First-principles data

Q: What does r2SCAN with HSE06 band edges give for W on CdZnTe2(001) (remark: this method failed a lab check: a barrier's change between two contacts on one III–V crystal; this method failed a lab check: a barrier's change between two nitrides or other such compounds on Si or Ge)?
A: The barrier height Φ_Bn is 1.00 eV and the barrier height Φ_Bp is 0.474 eV.